Simulation summary

formula & symmetry & case & theory & remark & result \\
\hline
Ca$_3$N$_2$ & R$\bar{3}$c, No. 167 & O$_\text{N}$ & HSE06 & further charges may be stable & transition level above valence band (+1/0) 1.70 eV; transition level below conduction band (+1/0) 0.02 eV \\
YAu$_2$Si$_2$ & I4/mmm, No. 139 & - & PBEsol with spin–orbit coupling & - & plasma energy 4.8 eV; root mean square Fermi speed 0.77 ×10⁶ m/s; states of both spins at Fermi level 0.27 per eV per atom; electron phonon coupling lambda 0.38; transport electron phonon coupling 0.40; phonon energy below which half of the transport coupling lies 11 meV \\
rhombohedral BiAlO$_3$ & - & under uniaxial strain of +1.2% in the [11$\bar{2}$0] direction & DSH & - & theoretical smallest direct gap 4.886 eV \\
wurtzite-derived Zn$_2$PN$_3$ & - & - & r2SCAN+rVV10 & - & density 5.44 g/cm³; energy above competing phases -207 meV/atom; cohesive energy 4.15 eV/atom \\
SrIrN & P42/mmc & - & r2SCAN & - & elastic constant (C11) 396 GPa; elastic constant (C12) 49.4 GPa; elastic constant (C13) 49.2 GPa; elastic constant (C33) 131 GPa; elastic constant (C44) 35.0 GPa; elastic constant (C66) 27.9 GPa \\
Ti$_2$MnPt$_2$CuGa$_2$ & P$\bar{4}$m2, No. 115 & - & r2SCAN & - & resistivity times mean free path along worst axis 31.9 ×10⁻¹⁶ Ω m² \\
ordered CdS$_{0.2}$Se$_{0.2}$Te$_{0.6}$ & Cm, No. 8 & biaxial ε$_∥$ = +1.5%, (001) plane & r2SCAN & - & energy relative to the unstrained cell 1.774 meV/atom; mean in-plane stress, positive in tension 0.661 GPa \\
BaSr2CaSe4 & P2/m & - & HSE06 & - & theoretical band gap 2.91 eV \\
La$_3$Pt$_4$Ge$_2$ & C2/m, No. 12 & - & r2SCAN & - & resistivity times mean free path along worst axis 36.4 ×10⁻¹⁶ Ω m² \\
ZnInCrS$_4$ & Imma, No. 74 & - & r2SCAN & - & bulk modulus 85 GPa \\
NiCoSe$_4$ & P2$_1$/c, No. 14 & - & HSE06 & - & theoretical gap of one spin 1.63 eV \\
TlZn(SO4)Cl & P21/c & - & r2SCAN & - & elastic constant (C44) 13.8 GPa; elastic constant (C55) 10.2 GPa; elastic constant (C66) 13.4 GPa; elastic constant (C15) 0.8 GPa; elastic constant (C25) 3.1 GPa; elastic constant (C35) 6.9 GPa \\